Formula & Space group & Theory & Formation energy referenced to the P-3m1 phases of Ca₂SnTe₃ and Ca₂SnSe₃ [meV atom⁻¹] \\
\hline
SnCa₂Te₂Se & C2/m & HSE06 & 32.75 \\